Computed values

Zn3TeS2 [Cc], Te on Zn's site, site 4a at 0.04 0.4 0.03 by r2SCAN with HSE06 band edges => (+/2+) CTL above the VBM 0.48 eV, (+/2+) CTL below the CBM 2.10 eV, (0/+) CTL above the VBM 1.05 eV, (0/+) CTL below the CBM 1.53 eV, (-/0) CTL above the VBM 1.66 eV, (-/0) CTL below the CBM 0.92 eV
BaY2O4 [Pnma], Y vacancy, site 4c at 0.07 0.25 0.39 by HSE06 (remark: further charges may be stable) => (-/+) CTL above the VBM 1.14 eV, (-/+) CTL below the CBM 3.71 eV, (2-/-) CTL above the VBM 1.24 eV, (2-/-) CTL below the CBM 3.61 eV, (3-/2-) CTL above the VBM 1.54 eV, (3-/2-) CTL below the CBM 3.31 eV
amorphous HfAl2O5, Y on Hf's site, mean over sites by r²SCAN (remark: the same calculation in HSE06 failed its lab check; a learned potential made the glass) => (-/0) CTL above the VBM 0.29 eV
monoclinic HfO2 [P21/c], In on Hf's site next to Ti on Hf's site by PBE0 (remark: the host may rearrange around In_Hf–Ti_Hf(+1)) => (0/+) CTL above the VBM 0.79 eV
c-BAs, Be-H pair (Be$_\text{B}$–H$_\text{i}$) by r²SCAN => (2-/0) CTL above the VBM 1.21 eV
Cd$_{3}$ZnSe$_{4}$ [#215], Se-site N (NSe) by HSE06 (remark: further charges may be stable) => (0/+) CTL above the VBM 0.13 eV, (0/+) CTL below the CBM 1.57 eV, (-/0) CTL above the VBM 0.14 eV, (-/0) CTL below the CBM 1.55 eV
Sr$_{2}$CuO$_{2}$Br [#166], Cu-site Mg (MgCu) by HSE06 => (0/+) CTL above the VBM 2.74 eV, (0/+) CTL below the CBM 1.44 eV, (-/0) CTL above the VBM 3.70 eV, (-/0) CTL below the CBM 0.48 eV
Mg$_{4}$ZnSe$_{5}$ [#160], Zn-site Pr (PrZn) by r2SCAN+rVV10 with HSE06 band edges (remark: further charges may be stable; 4f levels left out) => (0/+) CTL above the VBM 2.94 eV, (0/+) CTL below the CBM 0.11 eV